Within revTPSS, BaNiPdGe2 in I-4m2 is found to have a cell volume V (10 atoms) of 205.6 Å³.
Within PET-OMat-S (machine-learned potential), Sr2MgNbO6 in C2/m is found to have a cell volume V of 265.7 Å³ and a number of atoms in the cell of 20.
CaAuBi in P63/mmc was studied in r2SCAN+SOC, where its cell volume V equals 163.0 Å³ and its number of atoms in the cell equals 6.
trigonal Pb3SSeTe in P3m1 was studied in WC, where its cell volume V (6 atoms) equals 177.3 Å³.
Within DFT-LDA, chalcopyrite ZnSnP2 in I-42d is found to have a cell volume V (Z = 4) of 346.4 Å³.
Within GGA-PBE, cubic Laves phase LaPt2 is found to have a cell volume V of 486.2 Å³ and a number of atoms in the cell of 24.
Within DFT-LDA, cubic PdAl2 in Fm-3m is found to have a cell volume V of 199.4 Å³, a number of formula units Z of 4 and a volume per atom of 16.62 Å³.
Na2Ca2AsP in P-4m2 was studied in r2SCAN meta-GGA, where its cell volume V (6 atoms) equals 159.9 Å³ and its volume per atom equals 26.65 Å³.
Within vdW-DF-cx, orthorhombic Al4GaN3O3 in Pmm2 is found to have a cell volume V (11 atoms) of 128.0 Å³.
Within r2SCAN meta-GGA, InGa2AlSb4 in Amm2 is found to have a cell volume V of 488.6 Å³, a number of atoms in the cell of 16 and a volume per atom of 30.54 Å³.
Within HSE06 hybrid DFT, cubic RbLiSO4 in F-43m is found to have a cell volume V of 457.0 Å³ and a number of formula units Z of 4.
trigonal Tl2WO4 in P-3m1 was studied in HSE06 hybrid DFT, where its cell volume V (14 atoms) equals 296.1 Å³.